{"formula": "CaNb2O6", "sg": "C2/m", "expt.": "CaNb2O6 (orthorhombic, Pbcn): density 4.7 g/cm³ (single crystal, directly measured, not X-ray, direct density measurement)", "xc": "r2SCAN", "G [GPa]": 51.8, "modulus of elasticity [GPa]": 133, "Poisson's ratio": 0.28, "crystallographic density Dx [g/cm^3]": 4.31, "bulk modulus B [GPa]": 98.8, "universal anisotropy": 0.91}
{"formula": "I8MnTl6", "sg": "P-31m", "xc": "r2SCAN+U+rVV10", "mean Bader basin volume V_Bader of Tl [Å³]": 32.9, "mean Bader basin volume V_Bader of Mn [Å³]": 14.0, "mean Bader basin volume V_Bader of I [Å³]": 45.0}
{"formula": "AuF6Ni", "sg": "C2/c", "xc": "r2SCAN+U", "principal EFG component Vzz at the Ni site [×10²¹ V/m²]": 2.55, "EFG asymmetry parameter η at the Ni site": 0.68, "magnitude of the Ni quadrupole coupling constant [MHz]": 9.98, "highest Ni NQR frequency [MHz]": 5.36}
{"formula": "HgSc2Se2Te2", "sg": "C2", "xc": "PBEsol", "lowest optical phonon frequency at Γ (imaginary shown as negative) [cm^-1]": 22.50, "mean electronic dielectric constant ε∞": 8.643, "polarization-averaged long-wavelength refractive index": 2.940}
{"formula": "Au11LaPt", "sg": "C2/m", "xc": "r2SCAN", "ΔEf [eV atom⁻¹]": -0.26}
{"formula": "Ba3PdPt", "sg": "C2/m", "xc": "r2SCAN", "number of electrons outside the atoms per formula unit": 0.04}
{"formula": "Br4I2NpRb2", "sg": "C2/m", "xc": "r2SCAN+rVV10", "shortest Np–Br distance [angstrom]": 2.76, "shortest Np–I distance [angstrom]": 3.00, "shortest Rb–Br distance [angstrom]": 3.56}
{"formula": "Ni2Se2Tl", "sg": "I4/mmm", "xc": "r2SCAN", "principal EFG component Vzz at the Se site [×10²¹ V/m²]": -7.49, "EFG asymmetry parameter η at the Se site": 0.00}
{"formula": "PdTa2", "sg": "P4/nmm", "case": "[001], [100] shear strain component = +0.75%", "xc": "r2SCAN", "electronic density of states near the Fermi level (within about 0.2 eV) [states/eV per atom]": 0.784, "strain energy [meV per atom]": 0.262, "τ_shear [GPa]": 0.670}
{"formula": "1:2 ordered perovskite Ba3MgNb2O9", "case": "vacancy on the O sublattice, 6i site, fractional coordinates 0.17, 0.83, 0.67, growth regime where this defect forms most readily", "xc": "r2SCAN with HSE06 band edges", "remark": "further charges may be stable", "formation energy E_f of the defect with charge +2 for a Fermi level at the top of the valence band [eV]": -6.11, "formation energy E_f of the defect with charge +1 for a Fermi level at the top of the valence band [eV]": -2.60, "formation energy E_f of the defect with charge 0 for a Fermi level at the top of the valence band [eV]": 1.34}
{"formula": "Hf3MnSb2Zr3", "sg": "P-62m", "xc": "r2SCAN", "(ρλ)_max (worst transport axis) [×10⁻¹⁶ Ω m²]": 156}
{"formula": "Bi4CaCu3O12", "sg": "Im-3", "xc": "r2SCAN+U", "Ca 3d partial density of states at the Fermi level per eV per Ca atom": 0.004, "Bi 6s partial density of states at the Fermi level per eV per Bi atom": 0.14, "Bi 6p partial density of states at the Fermi level per eV per Bi atom": 0.026, "Cu 3d partial density of states at the Fermi level per eV per Cu atom": 0.097, "O 2p partial density of states at the Fermi level per eV per O atom": 0.12}
{"formula": "BaP2O6", "sg": "P21/c", "expt.": "BaP2O6 (amorphous): density 3.66 g/cm³ (melt-quenched glass)", "xc": "r2SCAN", "G [GPa]": 25.8, "modulus of elasticity [GPa]": 67.5, "Poisson's ratio": 0.31, "crystallographic density Dx [g/cm^3]": 3.88, "bulk modulus B [GPa]": 57.2, "universal anisotropy": 0.81}
{"formula": "BaO8P2Zn2", "sg": "P2_1/c", "xc": "r2SCAN", "G [GPa]": 23.5, "modulus of elasticity [GPa]": 62.5, "Poisson's ratio": 0.33, "crystallographic density Dx [g/cm^3]": 3.96, "bulk modulus B [GPa]": 60.8, "universal anisotropy": 0.84}
{"formula": "Ba3InP3", "sg": "Cmce", "xc": "r2SCAN+rVV10 shifted to the HSE06 gap", "computed absorption onset relative to the band gap [eV]": 0.14, "threshold energy for direct absorption of 10 per micrometer [eV]": 2.21, "α_dir(589 nm) [per μm]": 8.6, "ideal solar conversion efficiency of a 0.5 micron thick PV cell without phonon-assisted absorption [%]": 28.3}
{"formula": "Br4K3Na", "sg": "Cmmm", "xc": "HSE06+BSE", "binding energy Eb of the lowest-energy direct exciton [eV]": 0.932, "spectral position of the lowest-energy bright exciton [eV]": 4.529, "n at 589 nm including e–h interaction": 1.788}